| Crystal | Space group | Theory | Result |
|---|---|---|---|
| BaIr$_2$GaGe | #129 | r2SCAN | mean Bader basin volume (Ba) 22.7 Å³; mean Bader basin volume (Ir) 23.4 Å³; mean Bader basin volume (Ga) 14.1 Å³; mean Bader basin volume (Ge) 15.7 Å³ |
| Sc$_2$NbRh$_5$B$_2$ | #127 | r2SCAN | mean Bader basin volume (Sc) 9.9 Å³; mean Bader basin volume (Nb) 13.1 Å³; mean Bader basin volume (Rh) 17.6 Å³; mean Bader basin volume (B) 8.1 Å³ |
| BaV6S8 | R-3 | r2SCAN | mean Bader basin volume (Ba) 25.7 Å³; mean Bader basin volume (V) 10.5 Å³; mean Bader basin volume (S) 25.0 Å³ |
| C$_{36}$H$_{24}$Cl$_4$N$_2$O$_8$ | #2 | r2SCAN+rVV10 | mean Bader basin volume (C) 9.7 Å³; mean Bader basin volume (H) 5.1 Å³; mean Bader basin volume (O) 17.4 Å³; mean Bader basin volume (N) 13.5 Å³; mean Bader basin volume (Cl) 28.6 Å³ |
| LaMgPt | #189 | r2SCAN | mean Bader basin volume (La) 23.2 Å³; mean Bader basin volume (Mg) 8.2 Å³; mean Bader basin volume (Pt) 39.1 Å³ |
| SrIr2Sn2 | I4/mmm | r2SCAN | mean Bader basin volume (Sr) 19.1 Å³; mean Bader basin volume (Ir) 24.6 Å³; mean Bader basin volume (Sn) 22.3 Å³ |
| CaV$_4$O$_{10}$ | #25 | r2SCAN+U | mean Bader basin volume (Ca) 11.7 Å³; mean Bader basin volume (V) 7.4 Å³; mean Bader basin volume (O) 14.9 Å³ |
| TlSb(SO4)2 | P-3 | r2SCAN | mean Bader basin volume (Tl) 30.9 Å³; mean Bader basin volume (Sb) 15.7 Å³; mean Bader basin volume (S) 3.6 Å³; mean Bader basin volume (O) 16.4 Å³ |
| RhAg$_2$Zn$_5$ | #139 | r2SCAN | mean Bader basin volume (Rh) 17.8 Å³; mean Bader basin volume (Ag) 17.2 Å³; mean Bader basin volume (Zn) 12.8 Å³ |
| Zr$_2$Fe$_{15}$Al$_2$ | #166 | r2SCAN | mean Bader basin volume (Zr) 14.6 Å³; mean Bader basin volume (Fe) 13.6 Å³; mean Bader basin volume (Al) 9.8 Å³ |
| Ni3CuGa2 | P-3m1 | r2SCAN | mean Bader basin volume (Ni) 11.7 Å³; mean Bader basin volume (Cu) 11.0 Å³; mean Bader basin volume (Ga) 11.6 Å³ |
| C$_6$H$_{10}$CdCl$_4$N$_2$ | #14 | r2SCAN+rVV10 | mean Bader basin volume (N) 13.3 Å³; mean Bader basin volume (H) 4.1 Å³; mean Bader basin volume (Cd) 15.6 Å³; mean Bader basin volume (C) 10.9 Å³; mean Bader basin volume (Cl) 31.2 Å³ |
| NiPtBi$_4$ | #10 | r2SCAN+rVV10 | mean Bader basin volume (Ni) 15.0 Å³; mean Bader basin volume (Pt) 24.4 Å³; mean Bader basin volume (Bi) 28.6 Å³ |
| Mg3Pd4Pt3P2 | Cmmm | r2SCAN | mean Bader basin volume (Mg) 6.4 Å³; mean Bader basin volume (Pd) 19.9 Å³; mean Bader basin volume (Pt) 24.3 Å³; mean Bader basin volume (P) 15.5 Å³ |
| Sc$_6$PdPt$_5$ | #65 | r2SCAN | mean Bader basin volume (Sc) 10.2 Å³; mean Bader basin volume (Pd) 22.5 Å³; mean Bader basin volume (Pt) 25.8 Å³ |
| Ba3MnTi2O9 | P63mc | r2SCAN+U | mean Bader basin volume (Ba) 21.1 Å³; mean Bader basin volume (Mn) 6.8 Å³; mean Bader basin volume (Ti) 6.9 Å³; mean Bader basin volume (O) 12.4 Å³ |
| Sr$_2$InGaN | #11 | r2SCAN+rVV10 | mean Bader basin volume (Sr) 20.6 Å³; mean Bader basin volume (In) 42.7 Å³; mean Bader basin volume (Ga) 24.5 Å³; mean Bader basin volume (N) 19.7 Å³ |
| Ag$_2$CdF$_4$ | #65 | r2SCAN | mean Bader basin volume (Ag) 20.2 Å³; mean Bader basin volume (Cd) 14.2 Å³; mean Bader basin volume (F) 14.2 Å³ |
| Y$_2$CoNi | #38 | r2SCAN | mean Bader basin volume (Y) 17.5 Å³; mean Bader basin volume (Co) 24.2 Å³; mean Bader basin volume (Ni) 23.7 Å³ |
| RbCaFe$_2$Br$_8$ | #2 | r2SCAN+U+rVV10 | mean Bader basin volume (Rb) 31.9 Å³; mean Bader basin volume (Ca) 13.8 Å³; mean Bader basin volume (Fe) 13.5 Å³; mean Bader basin volume (Br) 39.6 Å³ |
| NaNiMnTe3 | P21/m | r2SCAN | mean Bader basin volume (Na) 10.4 Å³; mean Bader basin volume (Ni) 14.4 Å³; mean Bader basin volume (Mn) 12.7 Å³; mean Bader basin volume (Te) 39.5 Å³ |
| La$_3$Pd$_2$Ga$_9$ | #71 | r2SCAN | mean Bader basin volume (La) 21.8 Å³; mean Bader basin volume (Pd) 20.8 Å³; mean Bader basin volume (Ga) 18.8 Å³ |
| NiTeS | Pmn21 | r2SCAN | mean Bader basin volume (Ni) 11.8 Å³; mean Bader basin volume (Te) 25.4 Å³; mean Bader basin volume (S) 21.2 Å³ |
| Ti$_2$Nb$_3$Cu$_2$ | #12 | r2SCAN | mean Bader basin volume (Ti) 11.9 Å³; mean Bader basin volume (Nb) 18.4 Å³; mean Bader basin volume (Cu) 16.3 Å³ |